- Ba2SrRe2N6 in C2/m, monoclinic: HSE calculated minimum direct band gap 3.08 eV, calculated fundamental gap including spin–orbit effects 2.80 eV, calculated min. direct gap (incl. SOC) 3.04 eV
- Ba3YFe2O9 in P-3m1, trigonal: r²SCAN+U minimum Fe–O interatomic distance 1.88 Å, minimum Y–O interatomic distance 2.21 Å, minimum Ba–O interatomic distance 2.80 Å
- Ba3Sr4O7 in Immm, orthorhombic, at 300 kelvin: r²SCAN lattice thermal conductivity (κl) along [100] 2.5 W/m-K, phonon thermal conductivity along b 2.2 W/m-K, lattice thermal conductivity along the c axis 2.0 W/m-K
- Mg4PdSn3 in P4/mmm, tetragonal: r²SCAN electric field gradient Vzz at Pd 3.07 ×10²¹ V/m², EFG asymmetry parameter η at the Pd site 0.00, magnitude of the Pd quadrupole coupling constant 48.9 MHz, maximum palladium nuclear quadrupole resonance (NQR) frequency 14.7 MHz
- PtGe2 in Pnnm, orthorhombic: r²SCAN averaged Pt self-IFC 166 N/m, averaged Ge self-IFC 139 N/m
- ScZrCu3 in C2/m, monoclinic: r²SCAN spectral extent of optical hyperbolicity 0.00 eV, avg. Im ε_inter for λ from 800 to 2500 nm 44
- Nb2N3 in P-4m2: r²SCAN V/N 10.3 Å³ per atom
- RaCuFeF7 in C2, monoclinic: r²SCAN+U shifted to the HSE06 gap E_onset (direct absorption, α = 1/μm) 4.36 eV, calculated absorption edge offset above Eg 0.06 eV, E_onset (direct absorption, α = 10/μm) 5.78 eV, direct contribution to the absorption coefficient at 589 nm 0.00 per μm, theoretical maximum power conversion efficiency of a 0.5 μm thick solar cell from direct absorption 0.0 %